First-principles data

| crystal | space group | functional | Fermi-level density of states [per eV per atom] |
|---|---|---|---|
| Sc4IrPd2 | R-3m | r2SCAN meta-GGA | 0.37 |